First-principles data

Formula, System, Method, Remark, Result
Ni3Si(100) (Pm-3m)/Cu2WS4(001) (I-42m) stack, -, r2SCAN+rVV10 with HSE06 band edges, this method failed a lab check: a barrier's change between two metals on one substrate, Schottky barrier Φ_n 0.95 eV; Schottky barrier Φ_p 1.35 eV
P63/mmc Co(0001) on Fm-3m SrCl2(111), -, r2SCAN+rVV10 with HSE06 band edges, this method failed a lab check: a barrier's change between two metals on one substrate, Schottky barrier Φ_n 2.54 eV; Schottky barrier Φ_p 4.11 eV
TaN(10-11) (P-6m2)/BaCu4S3(010) (Cmcm) stack, -, r2SCAN+rVV10 with HSE06 band edges, this method failed a lab check: a barrier's change between two metals on one substrate, Schottky barrier Φ_n 0.16 eV; Schottky barrier Φ_p 0.70 eV
P63/mmc NiSb(0001) on P-6c2 BaTiSi3O9(0001), -, r2SCAN+rVV10 with HSE06 band edges, this method failed a lab check: a barrier's change between two metals on one substrate, Schottky barrier Φ_n 1.63 eV; Schottky barrier Φ_p 3.44 eV
RuAl(110) (Pm-3m)/KLaS2(10-14) (R-3m) stack, -, r2SCAN+rVV10 with HSE06 band edges, this method failed a lab check: a barrier's change between two metals on one substrate, Schottky barrier Φ_n 0.98 eV; Schottky barrier Φ_p 2.47 eV
Re(10-10) (P6_3/mmc)/LiB3O5(210) (Pna2_1) stack, -, r2SCAN+rVV10 with HSE06 band edges, this method failed a lab check: a barrier's change between two metals on one substrate, Schottky barrier Φ_n 3.02 eV; Schottky barrier Φ_p 5.40 eV
Re2P on SiGe(110), -, r2SCAN with HSE06 band edges, this method failed its lab check, Schottky barrier Φ_n 0.55 eV; Schottky barrier Φ_p 0.48 eV
TiN/Si junction with (111) planes parallel to the interface on both sides, -, HSE06 hybrid DFT, an idealized interface; the same calculation in r2SCAN failed its lab check, "barrier height for electrons (Φ_B,n) 0.26 eV; φ_B,p 0.89 eV"
ZrNi3(10-10) (P6_3/mmc)/SiS2(110) (Ibam) stack, -, r2SCAN+rVV10 with HSE06 band edges, this method failed a lab check: a barrier's change between two metals on one substrate, Schottky barrier Φ_n 1.31 eV; Schottky barrier Φ_p 2.56 eV
W(100) (Pm-3n)/AlP(110) (F-43m) stack, -, r2SCAN+rVV10 with HSE06 band edges, this method failed a lab check: a barrier's change between two metals on one substrate, Schottky barrier Φ_n 0.66 eV; Schottky barrier Φ_p 1.61 eV
VSb2–Si(111) interface, -, r2SCAN with HSE06 band edges, this method failed its lab check, Schottky barrier Φ_n 0.57 eV; Schottky barrier Φ_p 0.55 eV
TiB2(10-11) (P6/mmm)/InGaAs2(100) (P-4m2) [zincblende (110)] stack, -, r2SCAN+rVV10 with HSE06 band edges, this method failed a lab check: a barrier's change between two metals on one substrate, Schottky barrier Φ_n -0.16 eV; Schottky barrier Φ_p 0.72 eV
PtSb–ZnO(0001) interface, -, r2SCAN with HSE06 band edges, this method failed its lab check, Schottky barrier Φ_n -0.32 eV; Schottky barrier Φ_p 2.82 eV
Sb(0001) (R-3m)/K2S(111) (Fm-3m) stack, -, r2SCAN+rVV10 with HSE06 band edges, this method failed a lab check: a barrier's change between two metals on one substrate, Schottky barrier Φ_n 2.79 eV; Schottky barrier Φ_p 0.57 eV
Pbam Y4C5(110) on C2/c SrGeO3(10-1), -, r2SCAN+rVV10 with HSE06 band edges, this method failed a lab check: a barrier's change between two metals on one substrate, Schottky barrier Φ_n 0.41 eV; Schottky barrier Φ_p 4.86 eV
4H-SiC/amorphous Dy0.6Al0.4O1.5 interface, -, r2SCAN with hybrid band edges, a learned potential made the glass; this method failed a lab check: barrier for electrons; 4f levels left out, electron barrier from 4H-SiC into Dy0.6Al0.4O1.5 0.591 eV
Al(111) (Fm-3m)/Mg3P2O8(011) (P2_1/c) stack, -, r2SCAN+rVV10 with HSE06 band edges, this method failed a lab check: a barrier's change between two metals on one substrate, Schottky barrier Φ_n 2.06 eV; Schottky barrier Φ_p 5.19 eV
P213 PtAl(110) on F-43m InAs(110), -, r2SCAN+rVV10 with HSE06 band edges, this method failed a lab check: a barrier's change between two metals on one substrate, Schottky barrier Φ_n -0.336 eV; Schottky barrier Φ_p 0.627 eV
In impurity on the Ga site at the Au(001)/GaAs(001) interface, 1.56 x 10^14 cm^-2, r2SCAN meta-GGA, an idealized interface; this method failed its lab check on Si and Ge, "barrier height for electrons (Φ_B,n) 0.62 eV; φ_B,p 0.34 eV"
4H-SiC/amorphous HfxSn1−xO2 (x = 0.7) interface, -, r2SCAN with hybrid band edges, a learned potential made the glass; this method failed a lab check: barrier for electrons, electron barrier from 4H-SiC into Hf0.7Sn0.3O2 -0.124 eV
Si/amorphous Y0.6Ga0.4O1.5 interface, -, r2SCAN with hybrid band edges, a learned potential made the glass; this method failed its lab check, electron barrier from Si into Y0.6Ga0.4O1.5 1.019 eV; hole barrier from Si into Y0.6Ga0.4O1.5 3.346 eV
TiSi–InAlP2(001) interface, -, r2SCAN with HSE06 band edges, this method failed a lab check: a barrier's change between two contacts on one III–V crystal; this method failed a lab check: a barrier's change between two nitrides or other such compounds on Si or Ge, Schottky barrier Φ_n 0.84 eV; Schottky barrier Φ_p 1.39 eV
GaN/amorphous Ta0.6Ga0.4O2.1 interface, -, r2SCAN with hybrid band edges, a learned potential made the glass; this method failed a lab check: barrier for electrons, electron barrier from GaN into Ta0.6Ga0.4O2.1 1.352 eV
R-3m MoB2(10-14) on R-3m KLaO2(10-14), -, r2SCAN+rVV10 with HSE06 band edges, this method failed a lab check: a barrier's change between two metals on one substrate, Schottky barrier Φ_n 1.93 eV; Schottky barrier Φ_p 3.20 eV
LaPd3–c-BN(110) interface, -, r2SCAN with HSE06 band edges, this method failed its lab check, Schottky barrier Φ_n 2.15 eV; Schottky barrier Φ_p 3.64 eV
Pbam Ru5Si3(010) on P4/nmm LaOCl(001), -, r2SCAN+rVV10 with HSE06 band edges, this method failed a lab check: a barrier's change between two metals on one substrate, Schottky barrier Φ_n 1.44 eV; Schottky barrier Φ_p 4.17 eV
Pd3B–H-terminated diamond(110) interface, -, r2SCAN with HSE06 band edges, this method failed its lab check, Schottky barrier Φ_n 4.87 eV; Schottky barrier Φ_p 0.43 eV
Pt3Pb–GaN(000-1) interface, -, r2SCAN with HSE06 band edges, this method failed its lab check, Schottky barrier Φ_n 1.72 eV; Schottky barrier Φ_p 1.44 eV
LaSn3(110) (Pm-3m)/HfO2(100) (Pca2_1) stack, -, r2SCAN+rVV10 with HSE06 band edges, this method failed a lab check: a barrier's change between two metals on one substrate, Schottky barrier Φ_n 1.37 eV; Schottky barrier Φ_p 4.67 eV
monolayer WS2 on NbN(100), -, r2SCAN+rVV10 with HSE06 band edges, "this method failed a lab check: a barrier's change between two contacts, against spectra", Schottky barrier Φ_n 0.251 eV; Schottky barrier Φ_p 1.82 eV
Pm-3m SrHg(111) on Pmc21 AlInN2(010) [wurtzite (10-10)], -, r2SCAN+rVV10 with HSE06 band edges, this method failed a lab check: a barrier's change between two metals on one substrate, Schottky barrier Φ_n 0.86 eV; Schottky barrier Φ_p 1.65 eV
"WSi2(110) (I4/mmm)/Al2O3(01-12) (R-3c) stack, lattice match 2", -, r2SCAN+rVV10 with HSE06 band edges, this method failed a lab check: a barrier's change between two metals on one substrate, Schottky barrier Φ_n 3.40 eV; Schottky barrier Φ_p 4.80 eV